DFT results

## C21H18O7 (P1)
r2SCAN+rVV10 results
electron effective mass: 20.00 m₀

## Ag2La2O2STe (P4mm)
DFT-r2SCAN results
energy separation between the two highest valence bands: 0.00 eV

## AgO7P2Pd (C2)
DFT-r2SCAN results
b-axis electron effective mass: 0.98 m₀
effective electron mass at 10° to the a* axis: 22 m₀

## mercury indium aluminum chloride (Hg2InAlCl4) (Cm)
DFT-PBEsol results
cell parameter a: 6.020 Å
cell length b: 12.80 Å
unit cell dimension c: 6.281 Å
ρ: 4.748 g/cm³
mean distance to the closest neighbouring atom: 2.496 Å
angle between the a and c axes of the conventional cell: 98.23 deg

## GaN2Sb (R-3m)
DFT (LDA) results
near-Fermi-level density of states (DOS, window half-width ≈ 0.2 eV): 0.161 states/eV per atom
avg. Fermi velocity vF: 4.880 10⁵ m/s

## InP0.9375Sb0.0625/Hg0.4375Cd0.5625S heterostructure (substrate: InP0.9375Sb0.0625(110))
HSE06+SOC results
valence-band edge of InP0.9375Sb0.0625 above that of Hg0.4375Cd0.5625S: 0.640 eV
calculated band gap of InP0.9375Sb0.0625: 1.11 eV
calculated band gap of Hg0.4375Cd0.5625S: 1.23 eV

## intermetallic LaFeGa5 (P4/mmm)
GAM results
remark: not the ground state; doubtful
lowest Γ-point phonon frequency excluding acoustic modes (imaginary reported as negative): 93.09 cm⁻¹

## C13H12N4O (P21)
r2SCAN+rVV10 results
calculated smallest direct band-gap energy Eg,dir: 3.79 eV